Computed values

Task: estimate the derived from G₀W₀@HSE06 result for Li6O(O2)2 (space group P31m).
Answer: widening of HSE06's gap by G0W0 2.35 eV